First-principles data

Crystal, Space group, Method, Result
Sn2Ca6O, P-3m1, r2SCAN, average volume of calcium atoms by Bader partitioning 16.2 Å3; average volume of tin atoms by Bader partitioning 57.6 Å3; average volume of oxygen atoms by Bader partitioning 15.8 Å3
C6H4N2O7, P21, r²SCAN+rVV10, average volume of carbon atoms by Bader partitioning 8.3 Å3; average volume of hydrogen atoms by Bader partitioning 2.5 Å3; average volume of oxygen atoms by Bader partitioning 14.5 Å3; average volume of nitrogen atoms by Bader partitioning 7.0 Å3
NiNb2Te2Se4, C2/m, r²SCAN+rVV10, average volume of nickel atoms by Bader partitioning 14.2 Å3; average volume of niobium atoms by Bader partitioning 13.7 Å3; average volume of tellurium atoms by Bader partitioning 32.5 Å3; average volume of selenium atoms by Bader partitioning 27.5 Å3
ReWScBa4O12, R3m, r2SCAN, average volume of barium atoms by Bader partitioning 21.7 Å3; average volume of scandium atoms by Bader partitioning 8.3 Å3; average volume of tungsten atoms by Bader partitioning 8.6 Å3; average volume of rhenium atoms by Bader partitioning 8.6 Å3; average volume of oxygen atoms by Bader partitioning 13.0 Å3
IrZnBaO5, C2/c, r2SCAN, average volume of barium atoms by Bader partitioning 22.7 Å3; average volume of zinc atoms by Bader partitioning 11.1 Å3; average volume of iridium atoms by Bader partitioning 10.7 Å3; average volume of oxygen atoms by Bader partitioning 13.4 Å3
SnAl2Rb2Si, P4mm, r2SCAN, average volume of rubidium atoms by Bader partitioning 31.2 Å3; average volume of aluminum atoms by Bader partitioning 13.2 Å3; average volume of tin atoms by Bader partitioning 45.8 Å3; average volume of silicon atoms by Bader partitioning 42.7 Å3
C7H6ClN5Zn, Cc, r²SCAN+rVV10, average volume of zinc atoms by Bader partitioning 11.5 Å3; average volume of carbon atoms by Bader partitioning 9.7 Å3; average volume of nitrogen atoms by Bader partitioning 13.8 Å3; average volume of hydrogen atoms by Bader partitioning 6.6 Å3; average volume of chlorine atoms by Bader partitioning 35.0 Å3
SrMg5In2, Immm, r2SCAN, average volume of strontium atoms by Bader partitioning 23.3 Å3; average volume of magnesium atoms by Bader partitioning 14.1 Å3; average volume of indium atoms by Bader partitioning 59.8 Å3